Calculated properties

Compound & Space group & Method & Remark & Total magnetic moment [μB/formula unit] \\
\hline
WCo$_5$PtAl & Amm2 & LDA & another spin order may be lower & 1.75 \\
Cs$_2$In$_2$O$_3$ & P2$_1$3 & r2SCAN+rVV10 & - & 0.00 \\
SmRh5 & P6/mmm & PBE & 4f moments left out & 0.00 \\
MnFeOs$_2$ & Ama2 & r2SCAN & - & 0.10 \\
Ta$_8$Ir & R$\bar{3}$ & r2SCAN & - & 0.00 \\
TbCuGeH$_2$ & P6$_3$/mmc & PBEsol & 4f moments left out & 0.00 \\
LiMgIn & I4mm & r2SCAN & - & 0.00 \\
L12 FePd$_3$ & - & PBEsol & - & 4.30 \\
Sr$_3$S$_2$I$_2$ & R$\bar{3}$m & r2SCAN+rVV10 & - & 0.00 \\
Be$_2$B$_2$C & R$\bar{3}$m & r2SCAN & - & 0.00 \\
Fr2PdF5 & P4/mmm & r2SCAN & - & 0.00 \\
Ni$_9$Ag$_2$AuC$_3$ & P$\bar{3}$m1 & PBEsol & another spin order may be lower & 1.73 \\